First-principles data

| crystal | symmetry | case | theory | remark | m$_{e}$* [mₑ] |
|---|---|---|---|---|---|
| TiCrSi3C5 | P3m1 | - | HSEsol | - | 0.80 |
| Tl2CoMnCl6 | P-1 | - | r2SCAN+U | - | 17.00 |
| orthorhombic ordered Rb$_{0.5}$Li$_{0.5}$NaSe$_{0.5}$S$_{0.5}$ | Imm2, No. 44 | - | DFT (r2SCAN) | - | 0.32 |
| Ba2AlTaO6 | Fm-3m | - | DFT (LDA) | - | 0.82 |
| MgV2O4 | P1 | - | r2SCAN+U | - | 4.60 |
| CsRb2InI6 | R3 | - | DFT (r2SCAN) | - | 0.86 |
| Si8H19AlCl2N2 | P2_1 | - | rVV10 | doubtful | 2.43 |
| pyrochlore Y$_{2}$Mn$_{2}$O$_{7}$ | - | - | r2SCAN+U | - | 1.00 |
| Sn3Si2GeN8 | Cm | at 10 GPa | DFT-PBEsol | - | 0.32 |
| In3GaTe2SeS | Cm | - | HSE06+D3(BJ) | - | 0.17 |
| KLiMgSe2 | I-4m2 | - | DFT-PBEsol | - | 0.23 |
| KY(BH4)4 | Cmcm | - | DFT (r2SCAN) | - | 1.60 |
| tetragonal potassium cadmium tin sulfide (K$_{2}$CdSnS$_{4}$) | I$\bar{4}$, No. 82 | - | DFT-PBEsol | - | 0.33 |
| monoclinic gadolinium indium iodide (GdInI$_{6}$) | C2, No. 5 | - | r2SCAN+rVV10 | - | 1.50 |
| C10H20MgO12 | P-1 | at 1 GPa | rVV10 | - | 1.98 |
| TlGeSbBr6 | P312 | - | DFT-PBEsol | doubtful | 0.48 |
| Hg3SSe2 | C2/c | - | DFT (r2SCAN) | - | 0.31 |
| monoclinic zirconium manganese oxide (ZrMnO$_{4}$) | P2$_{1}$/c, No. 14 | - | DFT-PBEsol | doubtful | 0.64 |
| alpha-zirconium fluoride | - | - | DFT (r2SCAN) | - | 2.70 |
| MnRhTaO6 | P42nm | - | r2SCAN+U | - | 1.60 |
| SrSe | Pm-3m | on the lattice of BaSe | hybrid DFT (HSE06) | - | 0.40 |
| LiFeSi$_{2}$O$_{6}$ clinopyroxene | P2$_{1}$/c, No. 14 | - | r2SCAN+U | - | 29.00 |
| rhombohedral calcium lanthanum bismuth telluride (CaLaBiTe) | R3m, No. 160 | - | r2SCAN+rVV10 | - | 0.31 |
| tetragonal sodium calcium scandium fluoride (NaCaScF$_{6}$) | P4$_{2}$nm, No. 102 | - | DFT (r2SCAN) | - | 22.00 |
| triclinic lithium manganese bromide (LiMnBr$_{4}$) | P$\bar{1}$, No. 2 | - | r2SCAN+U+rVV10 | - | 2.30 |
| tetragonal sodium mercury fluoride (Na$_{2}$HgF$_{4}$) | I4$_{1}$/amd, No. 141 | - | DFT (r2SCAN) | - | 0.58 |
| monoclinic thallium lead zinc sulfide (Tl$_{2}$PbZn$_{2}$S$_{4}$) | C2/m, No. 12 | lattice fixed to that of Cs$_{2}$PbZn$_{2}$S$_{4}$ | DFT (r2SCAN) | - | 0.31 |
| rhombohedral sodium yttrium neptunium telluride (Na$_{3}$Y$_{3}$NpTe$_{8}$) | R$\bar{3}$m, No. 166 | - | r2SCAN+rVV10 | - | 3.70 |
| Na5AtBr4 | C2/m | - | r2SCAN+rVV10 | - | 0.30 |
| Y2Ag2SeS3 | Cm | - | DFT (LDA) | - | 0.98 |
| monoclinic copper titanium fluoride (Cu$_{2}$TiF$_{8}$) | C2/m, No. 12 | - | r2SCAN+rVV10 | - | 48.00 |
| orthorhombic calcium platinum oxide (Ca$_{2}$PtO$_{4}$) | Cmmm, No. 65 | - | DFT (r2SCAN) | - | 1.70 |